rock salt magnesium monoxide [Fm-3m, #225], Liᵢ diffusion, q = +1
functional: DFT-HSE06
migration barrier for 3D diffusion: 1.42 eV

orthorhombic Al2 N3 Y1 [Cmc2₁, #36]
functional: DFT-r2SCAN
Raman shift of the strongest line: 513 cm-1
integrated intensity of the strongest Raman line as a percentage of the total: 25
differential Raman cross section per unit volume of the strongest line: 89 ×10⁻⁹ per cm per sr
spectrally integrated Raman efficiency (all bands): 350 ×10⁻⁹ per cm per sr
average electronic permittivity εel: 5.05

CrCu5 [C2/m]
functional: DFT-r2SCAN
density of states within about 0.4 eV of the Fermi energy: 0.382 states/eV per atom
max. atomic spin moment ms: 3.613 μ_B

orthorhombic Cs1 Cu2 I3 [Cmcm, #63], geometry optimized at the r²SCAN+rVV10 level
functional: LAK
calculated smallest direct band-gap energy Eg,dir: 2.54 eV

Pt5Cu [P4/mmm], (110) surface, 3.9 Å film
functional: DFT-HSE06
calculated bandgap energy: 0.00 eV

Ga3AlP4 [P-43m], interstitial Ga, in the growth that favours it most
functional: r2SCAN with HSE06 band edges
remark: further charges may be stable
formation energy (charge +2, Fermi level at VBM): 1.55 eV
formation energy (charge +1, Fermi level at VBM): 2.14 eV
formation energy (charge 0, Fermi level at VBM): 4.39 eV

cubic manganic fluoride (MnF₃) [Pm-3m, #221]
functional: r2SCAN+U
plasma energy: 3.15 eV
RMS Fermi velocity: 6.50 ×10⁵ m/s
ρ0λ product: 33.1 ×10⁻¹⁶ Ω m²
spin polarization of the current: 100 %

orthorhombic Pt4 Sb1 [Imma, #74]
functional: DFT-r2SCAN
average Bader charge of Pt: -0.27 e
average Bader charge of Sb: 1.08 e

orthorhombic Cu1 In3 Ni1 [Imma, #74]
functional: DFT-r2SCAN
ε2 at 0.5 eV excluding the intraband (Drude) term: 78
ε2 at 0.75 eV excluding the intraband (Drude) term: 44
ε2 at 1 eV excluding the intraband (Drude) term: 37
ε2 at 1.25 eV excluding the intraband (Drude) term: 36
ε2 at 1.5 eV excluding the intraband (Drude) term: 30
ε2 at 2 eV excluding the intraband (Drude) term: 20

trigonal B1 Br1 O3 Pb2 [P321, #150], F_{O} center
functional: r2SCAN with HSE06 band edges
remark: further charges may be stable
ZPL energy for hole capture by the -1 charge state: 3.29 eV
reorganization energy for hole capture by the q = -1 defect: 2.01 eV
peak emission energy Eem for hole capture at charge -1 (if radiative): 1.28 eV
luminescence band width at 300 K for capture of a hole by the defect with charge -1: 0.83 eV

trigonal diindium selenide (In₂Se) [P-3m1, #164]
functional: r2SCAN+rVV10
In 5s PDOS at EF (states/eV/In atom): 0.12
In 5p PDOS at EF (states/eV/In atom): 0.23
Se 4p PDOS at EF (states/eV/Se atom): 0.12

cubic Be13 Ce1 [Fm-3c, #226]
functional: DFT-r2SCAN
logarithmic derivative of the magnetic moment with respect to volume: 2.41
hydrostatic bulk modulus: 106 GPa
lab value: bulk modulus = 88.5 GPa (NaZn13 type)